First-principles data

* Rh3ZrB (space group Pm-3m): r²SCAN density 9.82 g/cm3, E_compound − E_competing phases 36 meV/atom, cohesion energy 6.44 eV atom⁻¹, total DOS at the Fermi energy 0.02 per eV per atom
* Co4YbBaO7 (space group Cc): r2SCAN+U density 6.26 g/cm3, formation energy with SOC -1.979 eV atom⁻¹
* Ni3MgY8F32 (space group C2/m): r2SCAN+U density 4.42 g/cm3, E_compound − E_competing phases 47 meV/atom
* Cr4Sb2P3 (space group P2_1/m): r2SCAN+rVV10 density 5.84 g/cm3, E_compound − E_competing phases 86 meV/atom, cohesion energy 3.81 eV atom⁻¹, total DOS at the Fermi energy 0.36 per eV per atom
* Pt2Zr3 (space group P4/mbm): r²SCAN (remark: elastically unstable) density 11.1 g/cm3
* SnAlAgS4 (space group P4_122): r²SCAN density 4.38 g/cm3, E_compound − E_competing phases 16 meV/atom, cohesion energy 3.79 eV atom⁻¹
* GdRb3Br6 (space group C2/c): r²SCAN density 3.88 g/cm3, E_compound − E_competing phases -9 meV/atom, cohesion energy 3.52 eV atom⁻¹
* PdNiNb (space group Pmmm), 1 + 1 superlattice: r²SCAN density 9.992 g/cm3, mean NN distance 2.660 Å, lattice parameter a 2.822 Å, cell parameter along the b axis 3.687 Å, c 8.244 Å, mean Pd–neighbor distance (12 nearest neighbors) 2.745 Å
* C12H8Cl2N4Ni (space group Fdd2): r2SCAN+rVV10 density 1.83 g/cm3
* Mo2Bi2O7 (space group Cc): r2SCAN+U density 7.97 g/cm3, E_compound − E_competing phases 4 meV/atom
* BiLaSrBaO6 (space group P-1): r²SCAN density 6.73 g/cm3, E_compound − E_competing phases 11 meV/atom, cohesion energy 5.30 eV atom⁻¹
* magnesium orthovanadate (space group Cmce): r2SCAN+rVV10 density 3.55 g/cm3, E_compound − E_competing phases -30 meV/atom, cohesion energy 5.81 eV atom⁻¹ [observed: density 3.473 g/cm³ (orthorhombic, calculated crystallographic density)]
* Na2RaSiO4 (space group I-42m): r²SCAN density 5.16 g/cm3, E_compound − E_competing phases 31 meV/atom, cohesion energy 5.09 eV atom⁻¹
* GaZr2NbO8 (space group I-42m): r²SCAN density 6.13 g/cm3, E_compound − E_competing phases 56 meV/atom, cohesion energy 6.71 eV atom⁻¹
* CaYAuS3 (space group Cmcm): r²SCAN density 5.36 g/cm3
* Ta4InSnC2 (space group P-6m2): r²SCAN density 13.07 g/cm3, mean NN distance 2.386 Å, lattice parameter a 3.194 Å, c 14.11 Å, average distance from the Ta site to its 3 nearest neighbors 2.185 Å
* ZnNb2 (space group P4/nmm): r²SCAN density 8.171 g/cm3, mean NN distance 2.787 Å, lattice parameter a 3.394 Å, c 8.861 Å, average distance from the Zn site to its 14 nearest neighbors 2.975 Å
* melt-quenched amorphous Ga13Sb18Se23.5Te45.5: a learned potential density 5.502 g/cm3, number of atoms per unit volume 30.790 atoms/nm³, average coordination number 2.873
* MnFe14Si (space group Cmmm): r²SCAN density 7.66 g/cm3
* amorphous Hf57Nb31Al12 oxide: r2SCAN+rVV10 (remark: a learned potential made the glass) density 7.170 g/cm3, elastic modulus 122.336 GPa, average cation CN 6.067, mean bond distance 2.044 Å, formation energy -3.366 eV atom⁻¹
* CdNaAs (space group P4/nmm): r²SCAN density 4.94 g/cm3, E_compound − E_competing phases 24 meV/atom, cohesion energy 2.16 eV atom⁻¹
* Sc3SeS2 (space group Cmcm): r²SCAN density 4.074 g/cm3, mean NN distance 2.629 Å, lattice parameter a 11.06 Å, cell parameter along the b axis 6.367 Å, c 6.435 Å, mean S–neighbor distance (6 nearest neighbors) 2.640 Å
* WPt2Se4Te2 (space group Cm): rev-vdW-DF2 density 8.935 g/cm3, mean NN distance 2.549 Å, lattice parameter a 19.05 Å, cell parameter along the b axis 3.649 Å, c 6.210 Å, cell angle beta (conventional cell) 99.74 degrees
* AlPt6Co3Nb20 (space group Pm): r²SCAN density 10.81 g/cm3, E_compound − E_competing phases 36 meV/atom, cohesion energy 6.42 eV atom⁻¹, total DOS at the Fermi energy 0.78 per eV per atom